Calculated properties

Task: estimate the r²SCAN + SOC result for CuScHfSe4 [Imma] (remark: The undoped crystal's own electrons and holes change the coefficient by 10 μV/K or more up to 10¹⁹ per cm³ at 300 K, up to 10²⁰ at 600 K and up to 10²⁰ at 900 K, and the second set's often at heavier doping and lower temperature too. Those values, of which some even have their sign reversed, hang on the gap, and on giving electrons and holes the same relaxation time. r2SCAN usually makes a gap too narrow. HSE06 gives these bands a gap of 0.47 eV).
Answer: intrinsic σ/τ along c at 300 K 0.70 ×10¹⁸ per Ω m s, intrinsic σ/τ along c at 600 K 2.0 ×10¹⁸ per Ω m s and intrinsic σ/τ along c at 900 K 3.7 ×10¹⁸ per Ω m s

Task: estimate the r²SCAN+rVV10 result for GaSeS [P1].
Answer: cell volume per atom 23.3 Å^3/atom

Task: estimate the r²SCAN+rVV10 result for Na2O (111) grown on SnO2 (110), lattice match 4.
Answer: interfacial work of separation 0.696 J/m^2, shortest interfacial contact distance 2.20 Å and interface dipole Δ -2.76 eV

Q: What does r2SCAN give for ordered BeSnAs0.5P1.5 [C2] (for T = 300 K)?
A: The wavenumber below which vibrational modes carry 50% of the heat current is 55 cm-1 and the wavenumber below which vibrational modes carry 90% of the heat current is 91 cm-1.

Q: What does revPBE give for cementite (iron carbide) [Pnma]?
A: The spin moment of iron is 1.93 μB.

Task: estimate the PET-OMAD-S (machine-learned potential) result for ScInS2 [R3m].
Answer: lowest optical-branch frequency at the BZ center (negative for an imaginary mode) 50.41 cm-1

Task: estimate the SCAN+rVV10 result for GaAl3P2Sb2 [P-4m2].
Answer: cell volume per atom 24.3 Å^3/atom

Task: estimate the r2SCAN result for Mo2CuAl9 [P312].
Answer: ΔE_f -0.20 eV atom⁻¹